Y₃Ru intermetallic in Pnma, no. 62; LAK; conventional cell volume: 449.8 Å³; number of formula units Z: 4
TiNiCuAl intermetallic in F-43m, no. 216; HSE; unit cell volume: 207.2 Å³; number of formula units Z: 4